| Compound | Symmetry | System | Theory | Remark | Result |
|---|---|---|---|---|---|
| amorphous La2O3 | - | N on O's site, mean over sites, Fermi level at the valence band's top, against N2 molecules and O2 molecules | hybrid DFT (HSE06) | this method failed its lab check; a learned potential made the glass | formation energy (charge +1) 2.93 eV; formation energy (charge 0) 5.55 eV; formation energy (charge -1) 7.57 eV |
| Fm-3m NdTe(100) on I4/mcm KN3(001) | - | - | r²SCAN+rVV10 with HSE06 band edges | this method failed a lab check: a barrier's change between two metals on one substrate; 4f levels left out | electron barrier 1.81 eV; hole barrier 3.71 eV |
| Co5 Mn1 Pt2 | I4/mmm | - | DFT (r2SCAN) | - | bulk modulus 195 GPa |
| As4 Ba3 | Fdd2 | - | r²SCAN+rVV10 | without LO-TO splitting | highest zone-center phonon frequency 230 cm-1 |
| BaSrAuP | F-43m | - | DFT (PBEsol) | without LO-TO splitting | highest zone-center phonon frequency 151 cm-1 |
| Co4 Ir1 Ti1 | F$\bar{4}$3m | - | DFT (PBEsol) | - | volume 12 Å³/atom |
| Au1 Ba1 La1 S2 Te1 | Cmcm | - | r²SCAN+rVV10 | - | electrons per atom (filled shells, Ba 5p) 6.0; band centre from the valence band top (filled shells, Ba 5p) -13.34 eV; electrons per atom (filled shells, La 5d) 1.9; electrons per atom (filled shells, La 4f) 0.2; band centre from the valence band top (filled shells, La 4f) -1.63 eV; electrons per atom (filled shells, Au 5d) 9.7 |
| Mn1 Mo7 | R$\bar{3}$m | - | DFT (r2SCAN) | - | formation energy 0.1 eV/atom |
| Au4 Pd4 Zn1 | I4/mmm | - | DFT (r2SCAN) | - | colour CIELAB (L*) 80; colour CIELAB (a*) 1; colour CIELAB (b*) 6; colour CIELAB (C*) 6 |
| ordered TaSe$_{0.75}$S$_{1.25}$ | Cm | - | rev-vdW-DF2 | doubtful: it includes the strain energy of another functional's geometry | energy of mixing from TaS2 and TaSe2 in the R-3m structure 0.310 meV/atom |
| Ba2 F5 O8 Si2 Y3 | Pba2 | at 300 K | DFT (r2SCAN) | - | lattice thermal conductivity (a) 1.8 W/(m K); lattice thermal conductivity (b) 1.5 W/(m K); lattice thermal conductivity (c) 1.3 W/(m K) |
| Cl13 Rb2 | P$\bar{1}$ | - | r²SCAN+rVV10 | - | formation energy -0.7 eV/atom |
| Ge1 S3 Sn1 | P2$_1$/c | - | r²SCAN+rVV10 and r²SCAN | - | hole Frohlich coupling 2.16; hole polaron binding 47 meV; hole polaron mass 1.2 m_e; mean longitudinal polar phonon 21 meV |
| Bi1 Br1 S1 | P2$_1$/m | -0.8% biaxial strain in the (100) plane | MACE-MPA-0+D3(BJ) (machine-learned potential) | - | lowest optical phonon at the zone centre (negative if imaginary) 39.66 cm⁻¹ |
| HfZn3 | Cmcm | - | DFT (r2SCAN) | metallic, and in good metals electrons carry most of the heat | bulk over shear modulus 2.78; longitudinal sound speed 4.14 km/s; transverse sound speed 2.04 km/s; mean sound speed 2.29 km/s; Debye temperature 273 K; minimum lattice thermal conductivity 0.73 W/(m K) |
| YTi4Co5 | P4/mmm | - | r²SCAN + SOC | - | orbital moments (spins along a, Y) -0.003 μB |